Calculated properties

The potassium–carbon complex (Kᵢ–C(Si)) in low quartz (SiO₂) was studied in DFT-HSE06 (remark: the host may rearrange around C_Si–K_i(-1); shallow levels aren't counted), where its lowest stable charge equals -1 e.
Within PET-MAD-S 1.6 (machine-learned potential), TaNb2Au6 (R-3m) is found to have a transverse speed of sound in a polycrystal of 1.836 km/s and an elastic Debye temperature of 238.3 K.
Within DFT-HSE06, the (11-20) surface of Sm3MnAlS7 (P63) (ending in Sm over SmS2, from the bulk band edges) (remark: 4f levels left out) is found to have a surface electron affinity of 1.76 eV.
Within PET-OMat-S (machine-learned potential), BaCaBeSb₂ (Cmc2₁) (-1.6% biaxial strain in the (100) plane) is found to have an energy relative to the unstrained cell of 3.587 meV/atom and a mean in-plane stress, positive in tension of -1.157 GPa.
La2MgHf (P4/mmm) was studied in DFT-r2SCAN, where its mean Bader basin volume (La) equals 29.9 Å³, its mean Bader basin volume (Mg) equals 27.5 Å³ and its mean Bader basin volume (Hf) equals 31.7 Å³.
Within DFT-r2SCAN, Ti₂Nb₄In₃C₃ (C2/c) is found to have a states at the Fermi level of 0.34 per eV per atom.
the 2D heterostructure SnSe₂/ZrSe₃ was studied in r²SCAN+rVV10, where its binding energy equals 14.25 meV/Å², its spacing equals 3.527 Å and its interface dipole equals 0.069 eV.
Within DFT-r2SCAN, Nb₃O₇F (Cm) (at 300 K) is found to have a lattice thermal conductivity of 7.4 W/(m K), an isotopically pure lattice thermal conductivity of 7.4 W/(m K), a lattice thermal conductivity in 100 nm grains of 5.6 W/(m K), a lattice thermal diffusivity of 2.9 mm²/s, an isochoric heat capacity of 2.53 MJ/(m³ K) and a heat capacity weighted anharmonic linewidth percent of frequency of 2.7.
BaBe₁₁As₂P₆ (I-4m2) was studied in r²SCAN+rVV10, where its volume equals 14.6 Å³/atom.
Within PBE0, the vacancy–nitrogen complex (VO–NO) in beta-Ga₂O₃ is found to have a binding energy (positive if they attract) (N_O(+1) + v_O(+2) → N_O–v_O(+3)) of -0.47 eV, a binding energy (positive if they attract) (N_O(0) + v_O(+2) → N_O–v_O(+2)) of 0.11 eV, a binding energy (positive if they attract) (N_O(-1) + v_O(+2) → N_O–v_O(+1)) of 1.17 eV and a binding energy (positive if they attract) (N_O(-1) + v_O(0) → N_O–v_O(-1)) of 0.28 eV.
BaSi₇P₁₀ (P1) was studied in DFT-r2SCAN, where its rms displacement along one axis (Si, 0 K) equals 4.9 pm, its rms displacement along one axis (Si, 300 K) equals 8.2 pm, its rms displacement along one axis (P, 0 K) equals 5.0 pm, its rms displacement along one axis (P, 300 K) equals 8.5 pm, its rms displacement along one axis (Ba, 0 K) equals 4.5 pm and its rms displacement along one axis (Ba, 300 K) equals 12.1 pm.
Within DFT-r2SCAN, Sc2ZrZn6 (P6/mmm) is found to have a nearest neighbours (Zn–Zn) of 2.48 Å, a nearest neighbours (Sc–Zn) of 2.95 Å and a nearest neighbours (Zr–Zn) of 2.95 Å.